First-principles data

We ran r²SCAN+rVV10 on TlBiSe2 [Fd-3m] and found that its unit cell volume (64 atoms) is 1869 Å³.
We ran r²SCAN+rVV10 on rhombohedral GaGeAsSe [R3m] and found that its unit cell volume (hexagonal axes, Z = 3) is 298.0 Å³.
When HfWO4 [Pc] is calculated with PBE, the volume of the conventional unit cell is 131.7 Å³ and the number of atoms in the cell is 12.
When rhombohedral Li2AlB2 [R-3m] is calculated with PBE, the unit cell volume (hexagonal axes, Z = 3) is 186.4 Å³.
We ran LDA on trigonal silver aluminum telluride [P3m1] and found that its unit cell volume is 118.7 Å³ and its number of formula units Z is 1.
When Rb2NbSeBr5 [I4mm] is calculated with r²SCAN+D3(BJ)-ATM, the volume of the conventional unit cell is 579.2 Å³ and the number of atoms in the cell is 18.
We ran PET-OMat-S (machine-learned potential) on O3-NaRhO2 [R-3m] and found that its unit-cell volume (hexagonal axes, Z = 3) is 133.5 Å³.
When VIr3 [Pm-3m] is calculated with MACE-MPA-0 (machine-learned potential), the conventional cell volume (4 atoms) is 56.61 Å³.
When triclinic C13H9FO3 [P-1] is calculated with r²SCAN+rVV10, the cell volume V is 503.4 Å³ and the number of formula units Z is 2.
We ran PBEsol on triclinic MnCoPd2Ni8 [P-1] and found that its volume of the conventional unit cell is 136.2 Å³ and its number of formula units Z is 1.
When rhombohedral silver indium sulfide [R-3m] is calculated with vdW-DF2, the unit cell volume (hexagonal axes) is 270.7 Å³ and the number of formula units Z is 3.
When orthorhombic V4B3N [Cmcm] is calculated with r²SCAN, the cell volume V (Z = 4) is 284.5 Å³.